Q: What does PET-OMat-S (machine-learned potential) give for Nb2PtAu in I4/mmm, #139?
A: The volume of the conventional unit cell (8 atoms) is 136.4 Å³ and the volume per atom is 17.05 Å³.

Q: What does HSE06 hybrid DFT give for indium niobate (InNbO4) in Cmcm, #63?
A: The volume of the conventional unit cell is 357.3 Å³, the number of formula units Z is 4 and the volume per atom is 14.89 Å³.